DFT results

rev-vdW-DF2 predicts that orthorhombic LiGaS2 has a cell volume V of 321.9 Å³ and a number of formula units Z of 4.

PBEsol predicts that In2GaAlSb2As2 (Cm, monoclinic) has a unit-cell volume of 454.5 Å³ and a number of formula units Z of 2.

LDA predicts that Cs2PdC2 (P-3m1, trigonal) has a unit-cell volume of 134.5 Å³ and a number of atoms in the cell of 5.

r2SCAN gives Hf2AlC MAX phase (P63/mmc, hexagonal) a cell volume of 132.4 Å³ and a number of atoms in the cell of 8.

PBEsol gives Na2AcYTeS3 (Pm, monoclinic) a cell volume of 210.1 Å³ and a number of formula units Z of 1.

PET-MAD-S 1.6 (machine-learned potential) gives Ti3TaRu4 (P4/mmm) a cell volume of 119.3 Å³ and a number of atoms in the cell of 8.

r2SCAN predicts that Ca2Zr3O8 (C2/m) has a unit cell volume of 371.8 Å³ and a number of formula units Z of 2.

PBEsol gives In3GaAlAsSb4 (Pm, monoclinic) a unit cell volume of 615.9 Å³ and a number of formula units Z of 2.

r2SCAN+rVV10 predicts that CdZr(BO3)2 (P312, trigonal) has a volume of the conventional unit cell (10 atoms) of 110.1 Å³.

SevenNet-0 (machine-learned potential) gives PbTiO2Se (Pmm2, orthorhombic) a unit cell volume of 92.12 Å³, a number of formula units Z of 1 and a volume per atom of 18.42 Å³.

PBE gives TlCaBr3 (Cmcm, orthorhombic) a cell volume of 684.2 Å³ and a number of atoms in the cell of 20.

PBEsol gives Sn3Sb2Se3Te3 (C2/m) a unit-cell volume of 637.1 Å³ and a number of formula units Z of 2.

r2SCAN gives RbLiNd2Mo4O16 (C2/c, monoclinic) a unit cell volume of 1356 Å³ and a number of atoms in the cell of 96.

HSE06+D3 gives rock-salt BaTe (Fm-3m, cubic) a conventional cell volume of 329.7 Å³, a number of formula units Z of 4 and a volume per atom of 41.21 Å³.

PBEsol predicts that InAlPSb (Pmm2, orthorhombic) has a unit-cell volume (4 atoms) of 107.9 Å³.

PET-OMat-S+D3(BJ) (machine-learned potential) gives SiGe2N4 (Imma, orthorhombic) a unit-cell volume (28 atoms) of 262.8 Å³.

r2SCAN-L predicts that ThSi2 (P6/mmm) has a conventional cell volume (Z = 1) of 61.29 Å³.

PET-OMat-S (machine-learned potential) predicts that B2 MnAu (Pm-3m) has a conventional cell volume of 33.13 Å³, a number of formula units Z of 1 and a volume per atom of 16.57 Å³.

PET-OMat-S (machine-learned potential) gives AgCuCoSn (R3m) a volume of the conventional unit cell (hexagonal axes, Z = 6) of 377.6 Å³.

MACE-MPA-0 (machine-learned potential) predicts that Ag2Cu2TiTe4 (I-42m, tetragonal) has a unit-cell volume (18 atoms) of 491.9 Å³.

r2SCAN gives CrHfNb10Te16 (Pm, monoclinic) a unit cell volume of 753.8 Å³ and a number of atoms in the cell of 28.

PBEsol predicts that Na5LiS3 (Imm2) has a cell volume V of 391.3 Å³ and a number of formula units Z of 2.

r2SCAN predicts that W9Ru2PtC8 (P-6m2, hexagonal) has a unit-cell volume (Z = 1) of 226.4 Å³.

r2SCAN predicts that BaSrPb2O6 (Cmmm, orthorhombic) has a conventional cell volume of 306.6 Å³ and a number of atoms in the cell of 20.

r2SCAN predicts that K2Sb4S7 (R-3m, rhombohedral) has a unit cell volume (hexagonal axes, 39 atoms) of 1002 Å³.

r2SCAN+SOC predicts that BaZn2 (Imma, orthorhombic) has a volume of the unit cell (Z = 4) of 308.8 Å³ and a volume per atom of 25.74 Å³.

r2SCAN gives Ag2Au3Zn3 (Immm) a volume of the conventional unit cell (Z = 2) of 256.6 Å³.

MACE-MPA-0 (machine-learned potential) predicts that Na3Bi3ZrS8 (R-3m, rhombohedral) has a unit cell volume (hexagonal axes, 45 atoms) of 1143 Å³ and a volume per atom of 25.40 Å³.

vdW-DF2 predicts that CsH2PO4 (P21/m, monoclinic) has a unit cell volume (16 atoms) of 243.4 Å³.

PBE predicts that Rb2Cs2Se3S3 (Cm, monoclinic) has a cell volume V of 726.7 Å³, a number of formula units Z of 2 and a volume per atom of 36.34 Å³.

r2SCAN+rVV10 predicts that In2Ga4O9 (P-3c1, trigonal) has a cell volume V of 316.5 Å³ and a number of atoms in the cell of 30.

r2SCAN predicts that TcCo (P4/mmm, tetragonal) has a unit cell volume of 24.76 Å³ and a number of atoms in the cell of 2.